Computed values

formula, symmetry, functional, remark, total magnetic moment [μB/formula unit]
SiC (carborundum), R-3, PBE, -, 0.00
Li₃CeBi₂, P-3m1, WC, other calculations of this phase find no net moment, 0.99
Na₂NiCl₆, Fm-3m, r²SCAN+rVV10, -, 0.00
LaAg5F8, I-4m2, HSEsol, -, 0.00
BaIr₂, P4₁32, r2SCAN, -, 0.00
Sc₁₂Co₆Al, Im-3, r2SCAN, -, 0.91
Sr₄Be₄Si₁₉, I-43m, r2SCAN, -, 0.00
BaNi₂Zn₉, I4₁/amd, r²SCAN+rVV10, -, 0.00
MnCo₃, P6₃/mmc, PBEsol, "doubtful: the run may have ended in a false, metastable or unconverged electronic or spin state", 1.98
GdRuGe2, P21/m, PBEsol, another spin order may be lower, 7.00
HfFeNi₆, P4/mmm, LDA (VWN), another spin order may be lower, 4.50
RbBi₂F₇, Cmm2, r2SCAN, -, 0.00
Rh₂Ir₂Pt₂Al₇, R-3m, r2SCAN, -, 0.00
Ta₁₄N₁₄H, P-6, r2SCAN, -, 0.00
LiSr₂ReN₄, P2₁/m, r²SCAN+rVV10, -, 0.00
LuScAs, P4/nmm, PBE, -, 0.25
bixbyite yttrium sesquioxide, -, r²SCAN+U+rVV10, -, 0.00
HfSn₃O₈, Pmmm, r2SCAN, -, 0.00
MnZn₁₅Ge₁₆P₃₂, I-4, r2SCAN, the magnetic order is undecided, 5.00
β-NaFeO2-type magnesium silicon nitride, -, r²SCAN+rVV10, -, 0.00
La6PtGa2, P-62m, r2SCAN, -, 0.00
Mg₂RuRh, I4/mmm, r2SCAN, -, 1.19
NiRh₆Ga, C2/m, r2SCAN, -, 1.66
Ni2Se, P4/nmm, r2SCAN, -, 0.00